[r²SCANh] Na2YBiO4 (space group P2/m): cell volume = 114.4 Å³, number of formula units Z = 1
[MACE-MPA-0 (machine-learned potential)] Cu2ZnSnSe2S2 (space group Cmm2): cell volume V (16 atoms) = 353.7 Å³
[DFT (PBE)] CuAu-ordered Al0.5Ga0.5As (space group P-4m2): cell volume (4 atoms) = 94.42 Å³
[GFN1-xTB (tight binding)] SnSi5 (space group Imm2): unit cell volume = 279.2 Å³, number of formula units Z = 2, volume per atom = 23.26 Å³
[DFT (PBEsol)] ordered K0.2Na0.8Cl (space group Immm): unit cell volume = 475.3 Å³, number of atoms in the cell = 20
[DFT (r2SCAN)] Ti2Mn5AlB2 (titanium manganese aluminum boride) (space group P4/mbm): unit cell volume (20 atoms) = 232.4 Å³
[DFT (r2SCAN)] Ca-Au-Al compound CaAu5Al (space group I-4m2): cell volume = 264.5 Å³, number of formula units Z = 2
[DFT (r2SCAN)] Cd3BeTe4 (cadmium beryllium telluride) (space group R3m): unit cell volume (hexagonal axes, 24 atoms) = 771.2 Å³, volume per atom = 32.13 Å³
[DFT (PBEsol)] Mo-Al compound Mo8Al (space group C2/m) (remark: doubtful: it relaxed to a cell whose proportions differ from the given one's by over 8%): cell volume V (Z = 2) = 273.9 Å³
[DFT (r2SCAN)] Ti-Au-Ga compound TiAuGa2 (space group P4/mmm): unit cell volume = 63.59 Å³, number of formula units Z = 1, volume per atom = 15.90 Å³
[rVV10] delafossite AgInO2 (space group R-3m): cell volume V (hexagonal axes, Z = 3) = 185.3 Å³
[DFT (r2SCAN)] double perovskite Ba2FeReO6: unit-cell volume (40 atoms) = 522.4 Å³
[DFT (r2SCAN)] Zr2NiS4 (zirconium nickel sulfide) (space group Cm): cell volume V (14 atoms) = 271.0 Å³
[optB88-vdW] chalcopyrite ZnSiP2 (space group I-42d): cell volume V = 316.1 Å³, number of atoms in the cell = 16, volume per atom = 19.75 Å³
[GFN1-xTB (tight binding)] CoNi3Si8 (cobalt nickel silicide) (space group Cmmm): cell volume (24 atoms) = 348.6 Å³, volume per atom = 14.53 Å³
[PET-OMat-S (machine-learned potential)] In5AlNAs5 (space group Cm): cell volume V (Z = 2) = 619.9 Å³, volume per atom = 25.83 Å³
[r²SCAN+rVV10] Gd2Si2O7 (space group Pnma): volume of the unit cell (44 atoms) = 576.0 Å³
[DFT (r2SCAN)] K2Zn2ThSe3S2 (space group Cmcm): cell volume (Z = 4) = 1110 Å³
[SevenNet-0 (machine-learned potential)] ordered K2Si0.5Ge0.5P2 (space group I222): cell volume V = 559.3 Å³, number of atoms in the cell = 20
[MACE-MPA-0 (machine-learned potential)] Bi-Au-Sn compound Bi2Au2Sn (space group P3m1) (remark: doubtful: it relaxed to a cell whose proportions differ from the given one's by over 8%): volume of the unit cell (5 atoms) = 137.4 Å³
[DFT (PBEsol)] BeH2 (space group I-42d): volume of the conventional unit cell = 90.71 Å³, number of formula units Z = 4, volume per atom = 7.559 Å³
[SevenNet-l3i5 (machine-learned potential)] RuNiGeSi (space group Pmn21): volume of the conventional unit cell (8 atoms) = 109.7 Å³
[PET-OMAD-S (machine-learned potential)] TaB (space group Cmcm): volume of the conventional unit cell = 88.92 Å³, number of formula units Z = 4, volume per atom = 11.11 Å³
[DFT (PBE)] Hf-Mo-Pt compound Hf4Mo3Pt (space group Im-3m): cell volume = 291.4 Å³, number of atoms in the cell = 16
[HSE03] La2IrTe (space group R-3m): cell volume V (hexagonal axes) = 361.9 Å³, number of atoms in the cell = 12
[r²SCAN+U+rVV10] EuFe2Cl8 (europium iron chloride) (space group P2/c): conventional cell volume (Z = 2) = 588.1 Å³, volume per atom = 26.73 Å³
[SevenNet-l3i5 (machine-learned potential)] CaCo2P2 (calcium cobalt phosphide) (space group I4/mmm): volume of the conventional unit cell = 142.6 Å³, number of atoms in the cell = 10
[DFT (r2SCAN)] Au-Zn-Ga compound AuZnGa (space group F-43m): unit cell volume = 220.2 Å³, number of atoms in the cell = 12, volume per atom = 18.35 Å³
[vdW-DF2] Mo3Se4Te2 (space group P-3m1): volume of the unit cell = 229.0 Å³, number of formula units Z = 1, volume per atom = 25.44 Å³
[r²SCAN+rVV10] V2TeSe6 (space group C2/m): volume of the unit cell = 421.9 Å³, number of atoms in the cell = 18
[HSE06+D3] corundum-type titanium(III) oxide (space group R-3c): unit cell volume (hexagonal axes) = 300.9 Å³, number of formula units Z = 6, volume per atom = 10.03 Å³
[PET-OMAD-S (machine-learned potential)] Nb-W-Mo compound NbW4Mo (space group C2/m): unit cell volume = 190.9 Å³, number of atoms in the cell = 12